Compound, Space group, System, Theory, Remark, Result
Er3Ni6Sn5, Immm, -, isotropic Eliashberg theory in r2SCAN, -, isotropic Eliashberg Tc (r2SCAN) 0.5 K
CoNi₂In₃, P4/mmm, -, OFR2, -, ΔHf -0.05 eV per atom
C₃H₅N₉, P-1, -, optB86b-vdW, -, theoretical lowest direct bandgap 3.398 eV
In5GaAsPSb4, Cm, +0.5% uniaxial strain along [100], DFT (PBEsol), without LO-TO splitting, highest Γ-point phonon frequency 291 cm-1
Gd₄N₂S₃, C2/m, -, r2SCAN shifted to the HSE06 gap, -, refractive index in the long-wavelength limit 2.45; ε_inf 6.00; real refractive index (589 nm) 2.60; static electronic birefringence 0.036; birefringence Δn at 589 nm 0.049; absorption threshold for vertical transitions at α = 1 μm⁻¹ 3.10 eV
GaAl₃P₃Sb, Amm2, -, LAK, -, ΔHf -0.50 eV per atom
calcium-ferrite-type CaGa₂O₄, -, -, DFT (r2SCAN), -, calculated density 5.61 g/cm³; energy above the lowest-energy combination of other phases 0 meV/atom; cohesive energy 5.16 eV per atom
amorphous Ge28As21S51, -, -, r2SCAN+D3, a learned potential made the glass, formation energy E_f -0.162 eV per atom